{"formula": "hexagonal CrN3Sr3", "sg": "P63/m", "xc": "r²SCAN + spin-orbit coupling", "remark": "The undoped crystal's own electrons and holes change the coefficient by 10 μV/K or more up to 10²⁰ per cm³ at 300 K, up to 10²¹ at 600 K and up to 10²¹ at 900 K, and the second set's often at heavier doping and lower temperature too. Those values, of which some even have their sign reversed, hang on the overlap, and on giving electrons and holes the same relaxation time. r2SCAN can close a real gap. HSE06 gives these bands no gap", "Seebeck coefficient S of the undoped material at 300 K [uV/K]": -5, "Seebeck coefficient S of the undoped material at 600 K [uV/K]": -7, "Seebeck coefficient S of the undoped material at 900 K [uV/K]": -8}
{"formula": "tetragonal Ag2Si2Sr", "sg": "I4/mmm", "xc": "r²SCAN + spin-orbit coupling", "remark": "The undoped crystal's own electrons and holes change the coefficient by 10 μV/K or more up to 10²⁰ per cm³ at 300 K, up to 10²¹ at 600 K and up to 10²¹ at 900 K, and the second set's often at heavier doping and lower temperature too. Those values hang on the overlap, and on giving electrons and holes the same relaxation time. r2SCAN can close a real gap", "Seebeck coefficient S of the undoped material at 300 K [uV/K]": 0, "Seebeck coefficient S of the undoped material at 600 K [uV/K]": 0, "Seebeck coefficient S of the undoped material at 900 K [uV/K]": 1}